1. KPb2PuBr8 (P2/m): r2SCAN+rVV10 electron effective mass 6.00 m_e
2. TiPt₂S₆ (C2/m): LDA (remark: doubtful) electron effective mass 0.42 m_e
3. BaPbZn2Sb2F2 (P4mm), 1 + 1 superlattice: r²SCAN (remark: doubtful: the gap is so narrow that the bands may be inverted) electron effective mass 0.17 m_e
4. RbCrS₂ (R3m): revTPSS electron effective mass 0.56 m_e
5. Ag₃SCl (P2₁): r²SCAN electron effective mass 0.28 m_e
6. Sr₆STeSe₄ (C2/m): AM05 (remark: doubtful) electron effective mass 0.39 m_e
7. Cs₂AgHgCl₆ (I4/mmm): r2SCAN+rVV10 electron effective mass 1.20 m_e
8. BaPb₂GeCl₈ (P2/m): r2SCAN+rVV10 electron effective mass 2.20 m_e
9. Pb₂AuCuS₂F₂ (P4̄m2): r²SCAN electron effective mass 0.40 m_e
10. HfTi₂Pt₄Sb₄ (Ama2): r²SCAN electron effective mass 0.63 m_e
11. Be₄Zn₄S₇Se (P3m1): GGA-PBEsol electron effective mass 0.40 m_e
12. Rb2BaMo2O8 (R-3m): r²SCAN electron effective mass 3.60 m_e
13. Y₂Lu₂S₃O₄ (Amm2): GGA-PBEsol electron effective mass 0.33 m_e
14. Zn₂Sc₃InO₈ (R3̄m): TASK electron effective mass 0.43 m_e
15. inverse spinel Zn₂SnO₄ (Imma): r²SCAN electron effective mass 0.25 m_e [expt.: Zn2SnO4 (Fd-3m): electron mass 0.23 m_e]
16. SbO₂(OH) (Fdd2): r²SCAN electron effective mass 0.33 m_e